| Formula | Symmetry | System | Theory | Remark | Result |
|---|---|---|---|---|---|
| TaRhIrPd | Pmmm | - | r2SCAN | metallic, and in good metals electrons carry most of the heat | bulk-to-shear modulus ratio 2.00; longitudinal sound velocity v$_L$ 5.40 km s⁻¹; shear wave velocity 2.96 km s⁻¹; average sound velocity 3.30 km s⁻¹; T$_D$ 400 K; amorphous limit of the lattice thermal conductivity 1.0 W/(m·K) |
| Mg3(BO3)2 | Pnnm | B vacancy, in the growth that favours it most | r²SCAN with HSE06 band edges | further charges may be stable | formation energy (E$_F$ = E$_g$/2) 3.08 eV |
| TiRhIrIn | I$\bar{4}$m2 | - | r2SCAN | - | shortest Rh–In distance 2.74 Å; shortest Ti–Ir distance 2.74 Å; shortest Ti–Rh distance 2.74 Å |
| MgSc$_2$WTe$_6$ | P1 | - | r²SCAN+rVV10 | - | ΔH$_f$ -0.92 eV per atom |
| Y2Ga3Si | Pmm2 | - | r2SCAN | - | ρλ along the worst axis 24.2 ×10⁻¹⁶ Ω m² |
| film of IrO$_2$(100) on PoO$_2$(110) | - | - | r²SCAN+rVV10 | - | shortest nearest-neighbour distance across the interface 1.96 Å; interface dipole potential 2.32 eV |
| PbTiO$_3$ (lead(II) titanate) | C2/m | - | HSE06 | - | computed bandgap in the monolayer limit 4.18 eV |
| ZnCd$_3$Te$_4$ | P1 | - | SOGGA | doubtful: it includes the strain energy of another functional's geometry | mixing energy relative to ZnTe and CdTe in the I4/m structure 5.926 meV per atom |
| CsLiPu2F8 | P2/m | - | r2SCAN | - | E$_{hull}$ 109 meV per atom; cohesive energy (E$_{coh}$) 5.02 eV per atom; density ρ 6.29 g/cc; spin-orbit-corrected formation energy per atom -3.681 eV per atom |
| CaAg$_2$HgCl$_6$ | R3 | - | r²SCAN+rVV10 | - | electron effective mass m* 0.51 m0 |
| Ag4Zn3 | I4/mmm | (103) surface | r2SCAN | - | work function 4.28 eV |
| Ti5Ru | Cmmm | - | TM | - | computed bandgap energy 0.00 eV |
| rhombohedral tetracesium lead hexabromide | - | - | r²SCAN+rVV10 | - | electron effective mass m* 1.30 m0 |
| Ni$_2$Ge/InGaAs$_2$(001) interface | - | - | r2SCAN | - | areal energy density of the interface 0.77 J/m^2 |
| HgBe4Te5 | I-4m2 | - | r²SCAN+rVV10 | - | ΔH$_f$ -0.37 eV per atom |
| Bi$_3$AsS$_3$ | P2$_1$/m | - | HSE06+SOC | - | undoped Seebeck coefficient along the best-conducting direction at 300 K 37 μV/K; undoped Seebeck coefficient along the best-conducting direction at 600 K 22 μV/K; undoped Seebeck coefficient along the best-conducting direction at 900 K -4 μV/K; thermopower S at 300 K (undoped, direction of second-highest electrical conductivity) 27 μV/K; thermopower S at 600 K (undoped, direction of second-highest electrical conductivity) 42 μV/K; thermopower S at 900 K (undoped, direction of second-highest electrical conductivity) 33 μV/K |